First-principles data

PbFCl-type strontium chloride fluoride; r2SCAN+D4; cell volume (Z = 2) 117.7 Å³
WONH in P3m1; r2SCAN+rVV10; volume of the unit cell (Z = 1) 37.88 Å³; volume per atom 9.470 Å³
Au8Ag3Al2 in Cmmm; MACE-MPA-0 (machine-learned potential); conventional cell volume 495.3 Å³; number of formula units Z 2; volume per atom 19.05 Å³
orthorhombic Zr3SiP in Cmcm, orthorhombic; r²SCAN; cell volume V (Z = 4) 397.0 Å³; volume per atom 19.85 Å³
hexagonal Cu3Ru in P-6m2, hexagonal; MACE-MPA-0 (machine-learned potential); volume of the conventional unit cell (Z = 1) 50.46 Å³
trigonal Nb2TaC3 in P-3m1, trigonal; SevenNet-0 (machine-learned potential); volume of the conventional unit cell 68.29 Å³; number of atoms in the cell 6; volume per atom 11.38 Å³
hexagonal MoTa2N3 in P-62c, hexagonal; LDA; cell volume 130.7 Å³; number of atoms in the cell 12
orthorhombic TaTi in Pmmn, orthorhombic; GGA-PBEsol; unit cell volume (8 atoms) 136.8 Å³
Sr2BiI in R-3m; WC; volume of the unit cell (hexagonal axes, Z = 3) 472.4 Å³
monoclinic Mn5O8 in C2/m, monoclinic; r2SCAN+U; volume of the conventional unit cell (Z = 2) 273.3 Å³
monoclinic Ta2Se3 in C2/m, monoclinic; r2SCAN+rVV10; cell volume (20 atoms) 444.6 Å³; volume per atom 22.23 Å³
rhombohedral GaIn2Sc3N6 in R3, rhombohedral; r²SCAN; unit-cell volume (hexagonal axes, 36 atoms) 509.2 Å³
Cs3Rb2Br2I3 in I4/mmm; GGA-PBEsol; unit cell volume 990.3 Å³; number of formula units Z 2; volume per atom 49.52 Å³
tetragonal Ru2NbTi in P4/mmm, tetragonal; GGA-PBEsol; unit cell volume 58.98 Å³; number of formula units Z 1; volume per atom 14.75 Å³
Li2InGaTe2Se2 in C2; r2SCAN+rVV10; unit cell volume 440.6 Å³; number of atoms in the cell 16
tetragonal SnSi4C5 in I-4m2, tetragonal; GGA-PBE; unit cell volume (20 atoms) 230.6 Å³